First-principles data

compound & symmetry & case & functional & remark & result \\
\hline
GaBr2I & C2/m & on the lattice of ScBr2I & DD-RSH-CAM & - & computed band gap 3.41 eV \\
orthorhombic silicon diselenide & Ibam & - & r2SCAN+rVV10 and r2SCAN & - & electron Frohlich coupling 0.522; electron polaron binding 28 meV; electron polaron mass 0.73 m_e; hole Frohlich coupling 0.679; hole polaron binding 36 meV; hole polaron mass 1.5 m_e \\
SrInAs & Pnma & holes & HSE06 with spin–orbit coupling & - & Seebeck coefficient at 300 K (doping 1e+18 per cm³) -6 μV/K; Seebeck coefficient at 300 K (doping 1e+19 per cm³) -6 μV/K; Seebeck coefficient at 300 K (doping 1e+20 per cm³) 2 μV/K; Seebeck coefficient at 300 K (doping 1e+21 per cm³) 11 μV/K \\
Ca2Rh3Cd & R-3m & - & r2SCAN meta-GGA & without LO-TO splitting & highest zone-center phonon 250 cm-1 \\
orthorhombic lanthanum yttrium oxide & Pnma & O$_{i}$ defect & r2SCAN with HSE06 band edges & further charges may be stable & zero phonon line (electron capture at charge 0) 3.88 eV; relaxation energy (electron capture at charge 0) 3.41 eV \\
Tl3Mn2I8 & C2/m & - & r2SCAN+U+rVV10 & - & plasma frequency 1.11 eV; rms Fermi velocity 2.56 ×10⁵ m/s; resistivity times mean free path 105 ×10⁻¹⁶ Ω m²; lowest plasma frequency 0.56 eV; highest plasma frequency 1.42 eV; resistivity times mean free path along best axis 68.7 ×10⁻¹⁶ Ω m² \\
lanthanum indium iron oxide La$_{2}$InFeO$_{6}$ & R$\bar{3}$ & - & PBEsol+SOC & not the ground state; doubtful & electron effective mass 4.38 m_e \\
yavapaiite-type BaGe(PO$_{4}$)$_{2}$ (11$\bar{2}$) & - & - & r2SCAN meta-GGA & - & surface energy 0.69 J/m2 \\
Sc$_{4}$Cu$_{2}$AuAl intermetallic & R$\bar{3}$m & - & r2SCAN meta-GGA & - & electrons per atom (filled shells, Sc 3d) 1.9; band centre from the Fermi level (filled shells, Sc 3d) -1.93 eV; electrons per atom (filled shells, Cu 3d) 9.7; band centre from the Fermi level (filled shells, Cu 3d) -3.18 eV; electrons per atom (filled shells, Au 5d) 9.5; band centre from the Fermi level (filled shells, Au 5d) -5.53 eV \\
Ba$_{2}$Cu$_{2}$P$_{2}$Te$_{2}$O$_{13}$ & C2/c & at 300 K & r2SCAN meta-GGA & - & median free path (heat carriers) 8.0 nm; median speed (heat carriers) 2.0 km/s; median lifetime (heat carriers) 3.9 ps \\
CsCaBiBr6 & P-31c & - & DFT (PBEsol) & - & electron effective mass 2.16 m_e \\
RuCu$_{2}$Al$_{2}$ intermetallic & P3m1 & - & MS2 & - & density of states within about 0.2 eV of the Fermi level 0.452 states/eV per atom \\
titanium silicide Ti$_{3}$Si & P4$_{2}$/n & at 600 K & r2SCAN meta-GGA & metallic, and in good metals electrons carry most of the heat; the lattice part leaves out scattering by electrons, so may be too high & lattice thermal conductivity (a) 3.9 W/(m K); lattice thermal conductivity (b) 3.9 W/(m K); lattice thermal conductivity (c) 5.1 W/(m K) \\
lead tin selenide Pb$_{3}$SnSe$_{4}$ & C2/m & - & DFT (PBEsol) & - & volume 27.8 Å³/atom \\
chromium uranium oxide Cr$_{2}$UO$_{6}$ & P$\bar{3}$1m & at 600 K & r2SCAN+U & - & frequency below which heat is carried in 100 nm grains (50%) 101 cm-1; frequency below which heat is carried in 100 nm grains (90%) 308 cm-1 \\
CaAg$_{3}$Al$_{2}$ intermetallic & Cmmm & - & r2SCAN meta-GGA & - & volume 19.5 Å³/atom \\